Computed values

Co5Fe (space group Cmmm)
functional: r2SCAN meta-GGA
cell volume V: 131.8 Å³
number of atoms in the cell: 12
volume per atom: 10.98 Å³

AlGa2ScO6 (space group Cm)
functional: SevenNet-0+D3(BJ) (machine-learned potential)
cell volume V: 209.3 Å³
number of formula units Z: 2

HgZnSSe (space group P3m1)
functional: r2SCAN meta-GGA
cell volume V (4 atoms): 97.45 Å³
volume per atom: 24.36 Å³

BaSr2Sn3O9 (space group C2)
functional: r2SCAN meta-GGA
cell volume V: 813.6 Å³
number of formula units Z: 4
volume per atom: 13.56 Å³

ZrIrSi (space group Pnma)
functional: r2SCAN meta-GGA
cell volume V: 192.5 Å³
number of atoms in the cell: 12

TaAl2 (space group Pnma)
functional: r2SCAN meta-GGA
cell volume V: 191.9 Å³
number of formula units Z: 4
volume per atom: 16.00 Å³

Cd2Zn2Te3S (space group Cm)
functional: PET-MAD-S 1.6+D3(BJ) (machine-learned potential)
cell volume V: 918.7 Å³
number of formula units Z: 4

Nb3TeSe (space group Fmm2)
functional: rev-vdW-DF2
cell volume V (Z = 12): 1260 Å³
volume per atom: 21.01 Å³

Mn3Zr3Ge2Si (space group P-62m)
functional: MACE-MPA-0 (machine-learned potential)
cell volume V: 145.5 Å³
number of formula units Z: 1
volume per atom: 16.17 Å³

TiMo5 (space group P-1)
functional: HSE12s
cell volume V: 91.92 Å³
number of atoms in the cell: 6
volume per atom: 15.32 Å³

GaCa2SbO6 (space group I4/m)
functional: DFT (PBEsol)
cell volume V: 229.8 Å³
number of formula units Z: 2
volume per atom: 11.49 Å³

PuLa3O8 (space group Cmcm)
functional: r2SCAN+U
cell volume V: 712.3 Å³
number of atoms in the cell: 48